ScFe₂ contact on α-Ga₂O₃(0001) by r²SCAN with HSE06 band edges (remark: this method failed its lab check) => electron barrier -0.08 eV, hole barrier 4.70 eV
rhombohedral SrMn(SeO₄)₂ (space group R-3, rhombohedral) by r²SCAN+U => mean phonon frequency (Sr) 85 cm-1, mean phonon frequency (Mn) 181 cm-1, mean phonon frequency (Se) 336 cm-1, mean phonon frequency (O) 439 cm-1